Calculated properties

r²SCAN+U+rVV10 gives monoclinic Fe(BF4)2 in C2/m, no. 12 a maximum phonon wavenumber of 1339 cm-1 and a highest Γ-point LO phonon wavenumber of 1338 cm-1. DFT-HSE06 gives InAlS3 in P61 a theoretical band gap Eg of 3.44 eV. DFT-r2SCAN predicts that orthorhombic LuPdGa in Pnma, no. 62 has a mean Bader atomic volume of lutetium of 14.9 Å3, a mean Bader atomic volume of palladium of 23.3 Å3 and a mean Bader atomic volume of gallium of 17.6 Å3. r²SCAN with HSE06 band edges gives a H interstitial in tetragonal Sc2TeO6 in P4_2/mnm, no. 136 a zero-phonon line (ZPL) for hole capture at q = -1 of 2.72 eV, a relaxation energy for hole capture in charge state -1 of 1.04 eV, an average phonon energy for hole capture in charge state -1 of 73 meV, a Huang–Rhys factor S (lower bound, hole capture, q = -1) of 14.3, a classical NMP hole-capture barrier (initial charge state -1) of 0.67 eV and a luminescence band maximum for radiative capture of a hole by the defect with charge -1 of 1.67 eV.